First-principles data

- CsRbSnCl6 [P312]: r2SCAN+rVV10 energy spacing of the two uppermost valence bands 0.00 eV